Calculated properties

Q: What does GGA-PBEsol give for Hf2Zr2TiN5 (space group I4mm)?
A: The lowest optical-branch frequency at the BZ center (negative for an imaginary mode) is 101.4 cm-1.

Task: estimate the SevenNet-0 (machine-learned potential) result for Nb2In (space group I4/mmm).
Answer: formation energy per atom 0.03 eV/atom

Q: What does r²SCAN+rVV10 with HSE06 band edges give for the Fm-3m LiH(100)/P-43m Cu3NbS4(100) heterojunction?
A: The ΔE_v (LiH relative to Cu3NbS4) is 0.244 eV and the ΔE_c (LiH relative to Cu3NbS4) is 1.63 eV.

Q: What does r²SCAN give for SrPtRuO6 (space group P312)?
A: The interband ε_2 at 0.5 eV is 2.7, the interband ε_2 at 0.75 eV is 1.4, the interband ε_2 at 1 eV is 3.2, the interband ε_2 at 1.25 eV is 2.1, the interband ε_2 at 1.5 eV is 8.3 and the interband ε_2 at 2 eV is 1.1.